DFT results

linear response in r2SCAN run on Y6Al2O in Fm-3m, spin-orbit: if heavy finished: EPC constant λ (r2SCAN, SOC-corrected where applicable) = 0.56